{"formula": "amorphous Fe53B33Co14", "xc": "r2SCAN", "remark": "a learned potential made the glass", "mass density ρ_m [g/cm^3]": 7.256, "mean coordination number": 11.875, "bond length averaged over all bonds [Å]": 2.382, "formation energy per atom [eV atom⁻¹]": -0.038}